[PBEsol] Ca2Rh3Ga (R-3m, no. 166): volume of the unit cell (hexagonal axes) = 311.9 Å³, number of formula units Z = 3, volume per atom = 17.33 Å³
[r2SCAN] Sc4SnS2 (Cmcm, no. 63): volume of the unit cell (28 atoms) = 574.6 Å³
[SevenNet-l3i5 (machine-learned potential)] In3Au6BiSb2 (Cm): volume of the unit cell (24 atoms) = 584.4 Å³, volume per atom = 24.35 Å³
[PET-OMat-S (machine-learned potential)] BeCd2SeTe2 (Imm2, no. 44): volume of the unit cell (12 atoms) = 350.2 Å³